compound, symmetry, functional, theoretical band gap Eg [eV], experimental value
orthorhombic potassium thallium iodide KTlI2, #35, r²SCAN, 3.36, -
wurtzite MgO, P63mc, revPBE, 3.41, "MgO (cubic, Fm-3m): band gap = 7.5 eV"